When β-gallium sesquiselenide is calculated with DD-RSH-CAM with spin-orbit coupling, the calculated excess of the least direct gap over the band gap by DD-RSH-CAM is 0.00 eV. We ran DD-RSH-CAM with spin-orbit coupling on orthorhombic GeSi3C4 (space group Pmn2_1, orthorhombic) and found that its calculated excess of the least direct gap over the band gap by DD-RSH-CAM is 0.27 eV. When cristobalite-type boron arsenate is calculated with DD-RSH-CAM with spin-orbit coupling, the calculated excess of the least direct gap over the band gap by DD-RSH-CAM is 0.39 eV. We ran DD-RSH-CAM with spin-orbit coupling on orthorhombic Ca3Ga4O9 (space group Cmm2, orthorhombic) and found that its calculated excess of the least direct gap over the band gap by DD-RSH-CAM is 0.00 eV.